Tl2SnTe5 (I4/mcm) was studied in r2SCAN+rVV10, where its principal component of the electric field gradient at the tin site equals -3.01 ×10²¹ V/m² and its asymmetry parameter of the electric field gradient at Sn equals 0.00. Within r2SCAN meta-GGA, V8Cr (I4/mmm) is found to have a principal component of the electric field gradient at the chromium site of 0.39 ×10²¹ V/m², an asymmetry parameter of the electric field gradient at Cr of 0.69, an unsigned quadrupole coupling constant (QCC) of Cr of 1.43 MHz and a highest ν_NQR(Cr) of 0.770 MHz. Within r2SCAN meta-GGA, Ba3Sc2TaO9 (P-3m1) is found to have a principal component of the electric field gradient at the scandium site of -0.26 ×10²¹ V/m², an asymmetry parameter of the electric field gradient at Sc of 0.00, an unsigned quadrupole coupling constant (QCC) of Sc of 1.39 MHz, a highest ν_NQR(Sc) of 0.298 MHz, a principal component of the electric field gradient at the tantalum site of 0.42 ×10²¹ V/m² and an asymmetry parameter of the electric field gradient at Ta of 0.00. Rb2CePd3S6 (Fmmm) was studied in r2SCAN+rVV10, where its principal component of the electric field gradient at the cerium site equals -6.96 ×10²¹ V/m² and its asymmetry parameter of the electric field gradient at Ce equals 0.16. Within r2SCAN+rVV10, ZrS2Cl2 (C2/m) is found to have a principal component of the electric field gradient at the zirconium site of 1.87 ×10²¹ V/m², an asymmetry parameter of the electric field gradient at Zr of 0.92, an unsigned quadrupole coupling constant (QCC) of Zr of 7.96 MHz, a highest ν_NQR(Zr) of 2.13 MHz, a principal component of the electric field gradient at the chlorine site of 7.13 ×10²¹ V/m² and an asymmetry parameter of the electric field gradient at Cl of 0.98. Ag8TeBr6 (R-3) was studied in r2SCAN+rVV10, where its principal component of the electric field gradient at the tellurium site equals 22.1 ×10²¹ V/m², its asymmetry parameter of the electric field gradient at Te equals 0.00, its principal component of the electric field gradient at the bromine site equals 13.5 ×10²¹ V/m², its asymmetry parameter of the electric field gradient at Br equals 0.50, its unsigned quadrupole coupling constant (QCC) of Br equals 101 MHz and its highest ν_NQR(Br) equals 52.6 MHz. Ca3OTe2 (C2/c) was studied in r2SCAN+rVV10, where its principal component of the electric field gradient at the oxygen site equals -0.47 ×10²¹ V/m², its asymmetry parameter of the electric field gradient at O equals 0.62, its unsigned quadrupole coupling constant (QCC) of O equals 0.288 MHz and its highest ν_NQR(O) equals 0.081 MHz. Ca6Ag3N (P2_1/c) was studied in r2SCAN meta-GGA, where its principal component of the electric field gradient at the nitrogen site equals -0.83 ×10²¹ V/m², its asymmetry parameter of the electric field gradient at N equals 0.88, its unsigned quadrupole coupling constant (QCC) of N equals 0.410 MHz and its highest ν_NQR(N) equals 0.397 MHz.